DFT results

Ba1 Mg30 Ni1 O32 (space group P4/mmm) / r2SCAN+U / electric field gradient V_zz at Ba: 2.98 ×10²¹ V/m² / EFG asymmetry parameter η at the Ba site: 0.00 / magnitude of C_Q(Ba): 17.0 MHz / highest NQR transition frequency for Ba: 8.50 MHz / electric field gradient V_zz at Ni: -15.1 ×10²¹ V/m² / EFG asymmetry parameter η at the Ni site: 0.00
BiIrS (space group P21/c) / DFT (r2SCAN) / electric field gradient V_zz at Bi: 94.5 ×10²¹ V/m² / EFG asymmetry parameter η at the Bi site: 0.16 / magnitude of C_Q(Bi): 965 MHz / highest NQR transition frequency for Bi: 160 MHz / electric field gradient V_zz at S: -2.86 ×10²¹ V/m² / EFG asymmetry parameter η at the S site: 0.36
Ag2 Br6 Li1 Pd1 (space group P1) / r2SCAN+rVV10 / electric field gradient V_zz at Li: -0.054 ×10²¹ V/m² / EFG asymmetry parameter η at the Li site: 0.77 / magnitude of C_Q(Li): 0.052 MHz / highest NQR transition frequency for Li: 0.029 MHz
Ag1 C1 K1 O3 (space group Ibca) / DFT (r2SCAN) / electric field gradient V_zz at K: 0.95 ×10²¹ V/m² / EFG asymmetry parameter η at the K site: 0.41 / magnitude of C_Q(K): 1.39 MHz / highest NQR transition frequency for K: 0.713 MHz / electric field gradient V_zz at Ag: -18.0 ×10²¹ V/m² / EFG asymmetry parameter η at the Ag site: 0.00
N1 P2 Sc6 (space group P2_1/c) / DFT (r2SCAN) / electric field gradient V_zz at P: -2.56 ×10²¹ V/m² / EFG asymmetry parameter η at the P site: 0.23 / electric field gradient V_zz at N: -0.77 ×10²¹ V/m² / EFG asymmetry parameter η at the N site: 0.24 / magnitude of C_Q(N): 0.380 MHz / highest NQR transition frequency for N: 0.308 MHz
NaMgPSO3·9H2O (space group P2_1) / r2SCAN+rVV10 / electric field gradient V_zz at Na: -1.07 ×10²¹ V/m² / EFG asymmetry parameter η at the Na site: 0.81 / magnitude of C_Q(Na): 2.68 MHz / highest NQR transition frequency for Na: 1.48 MHz / electric field gradient V_zz at Mg: -0.25 ×10²¹ V/m² / EFG asymmetry parameter η at the Mg site: 0.81
C16H24Cl4CuN2 (space group C2) / r2SCAN+rVV10 / electric field gradient V_zz at N: 1.95 ×10²¹ V/m² / EFG asymmetry parameter η at the N site: 0.25 / magnitude of C_Q(N): 0.965 MHz / highest NQR transition frequency for N: 0.785 MHz / electric field gradient V_zz at Cu: -10.3 ×10²¹ V/m² / EFG asymmetry parameter η at the Cu site: 0.00
Fe2 Ni1 Se4 (space group Cm) / DFT (r2SCAN) / electric field gradient V_zz at Ni: 0.87 ×10²¹ V/m² / EFG asymmetry parameter η at the Ni site: 0.29 / magnitude of C_Q(Ni): 3.41 MHz / highest NQR transition frequency for Ni: 1.73 MHz
Cl2 Ge1 I2 Rb2 (space group I4/mmm) / r2SCAN+rVV10 / electric field gradient V_zz at Rb: 0.61 ×10²¹ V/m² / EFG asymmetry parameter η at the Rb site: 0.00 / magnitude of C_Q(Rb): 1.97 MHz / highest NQR transition frequency for Rb: 0.985 MHz / electric field gradient V_zz at Ge: -4.79 ×10²¹ V/m² / EFG asymmetry parameter η at the Ge site: 0.00
Ba4 O12 Pu3 Sc1 (space group C2/m) / r2SCAN+U / electric field gradient V_zz at Sc: 2.75 ×10²¹ V/m² / EFG asymmetry parameter η at the Sc site: 0.02 / magnitude of C_Q(Sc): 14.6 MHz / highest NQR transition frequency for Sc: 3.14 MHz
Bi1 C1 Y2 (space group P6_3/mmc) / DFT (r2SCAN) / electric field gradient V_zz at Y: 1.76 ×10²¹ V/m² / EFG asymmetry parameter η at the Y site: 0.00 / electric field gradient V_zz at C: 0.44 ×10²¹ V/m² / EFG asymmetry parameter η at the C site: 0.00 / electric field gradient V_zz at Bi: -79.1 ×10²¹ V/m² / EFG asymmetry parameter η at the Bi site: 0.00
Na2Ag2ThSe4 (space group C2/m) / r2SCAN+rVV10 / electric field gradient V_zz at Th: 17.1 ×10²¹ V/m² / EFG asymmetry parameter η at the Th site: 0.22 / magnitude of C_Q(Th): 1283 MHz / highest NQR transition frequency for Th: 381 MHz
ordered Ba0.5Sr0.5AgBi (space group P-3m1) / r2SCAN+rVV10 / electric field gradient V_zz at Ba: 0.29 ×10²¹ V/m² / EFG asymmetry parameter η at the Ba site: 0.00 / magnitude of C_Q(Ba): 1.68 MHz / highest NQR transition frequency for Ba: 0.838 MHz / electric field gradient V_zz at Sr: 0.43 ×10²¹ V/m² / EFG asymmetry parameter η at the Sr site: 0.00
Pd5 Pt2 Ta1 (space group Pbam) / DFT (r2SCAN) / electric field gradient V_zz at Ta: 10.4 ×10²¹ V/m² / magnitude of C_Q(Ta): 794 MHz / highest NQR transition frequency for Ta: 169 MHz
Ag2 Cr1 F8 (space group P-1) / DFT (r2SCAN) / electric field gradient V_zz at Ag: 16.1 ×10²¹ V/m² / EFG asymmetry parameter η at the Ag site: 0.64 / electric field gradient V_zz at Cr: -7.27 ×10²¹ V/m² / EFG asymmetry parameter η at the Cr site: 0.33 / magnitude of C_Q(Cr): 26.4 MHz / highest NQR transition frequency for Cr: 13.4 MHz
ordered Na2.5Li0.5FeCO7P (space group Pm) / r2SCAN+U / electric field gradient V_zz at Li: 0.17 ×10²¹ V/m² / EFG asymmetry parameter η at the Li site: 0.87 / magnitude of C_Q(Li): 0.164 MHz / highest NQR transition frequency for Li: 0.092 MHz
O2 Se2 Sn1 Sr2 (space group C2/m) / DFT (r2SCAN) / electric field gradient V_zz at O: 9.75 ×10²¹ V/m² / EFG asymmetry parameter η at the O site: 0.06 / magnitude of C_Q(O): 6.03 MHz / highest NQR transition frequency for O: 1.81 MHz / electric field gradient V_zz at Se: -16.6 ×10²¹ V/m² / EFG asymmetry parameter η at the Se site: 0.28
In3 Zn1 (space group Pnma) / DFT (r2SCAN) / electric field gradient V_zz at Zn: 1.11 ×10²¹ V/m² / EFG asymmetry parameter η at the Zn site: 0.11 / magnitude of C_Q(Zn): 3.27 MHz / highest NQR transition frequency for Zn: 0.980 MHz
Hf3Fe2In3 (space group P-62m) / DFT (r2SCAN) / electric field gradient V_zz at In: -9.71 ×10²¹ V/m² / EFG asymmetry parameter η at the In site: 0.64 / magnitude of C_Q(In): 181 MHz / highest NQR transition frequency for In: 29.2 MHz
La4 N1 P1 Se2 (space group P2/m) / r2SCAN+rVV10 / electric field gradient V_zz at P: 0.50 ×10²¹ V/m² / EFG asymmetry parameter η at the P site: 0.36 / electric field gradient V_zz at N: -0.39 ×10²¹ V/m² / EFG asymmetry parameter η at the N site: 0.45 / magnitude of C_Q(N): 0.192 MHz / highest NQR transition frequency for N: 0.165 MHz
Br4 K1 Tl3 (space group Cmmm) / r2SCAN+rVV10 / electric field gradient V_zz at K: 0.027 ×10²¹ V/m² / EFG asymmetry parameter η at the K site: 0.49 / magnitude of C_Q(K): 0.039 MHz / highest NQR transition frequency for K: 0.020 MHz
Na1 Pa1 S1 Se2 (space group Cmcm) / r2SCAN+rVV10 / electric field gradient V_zz at Na: 0.31 ×10²¹ V/m² / EFG asymmetry parameter η at the Na site: 0.30 / magnitude of C_Q(Na): 0.789 MHz / highest NQR transition frequency for Na: 0.400 MHz / electric field gradient V_zz at Pa: 20.6 ×10²¹ V/m² / EFG asymmetry parameter η at the Pa site: 0.08
Zr3NiRhAuZn3 (space group P-6) / DFT (r2SCAN) / electric field gradient V_zz at Zr: 3.16 ×10²¹ V/m² / EFG asymmetry parameter η at the Zr site: 0.64 / magnitude of C_Q(Zr): 13.5 MHz / highest NQR transition frequency for Zr: 3.78 MHz / electric field gradient V_zz at Ni: 6.01 ×10²¹ V/m² / EFG asymmetry parameter η at the Ni site: 0.00
Ga6 Mg4 Pt7 (space group Im-3m) / DFT (r2SCAN) / electric field gradient V_zz at Mg: 2.49 ×10²¹ V/m² / EFG asymmetry parameter η at the Mg site: 0.00 / magnitude of C_Q(Mg): 12.0 MHz / highest NQR transition frequency for Mg: 3.59 MHz / electric field gradient V_zz at Ga: -4.56 ×10²¹ V/m² / EFG asymmetry parameter η at the Ga site: 0.00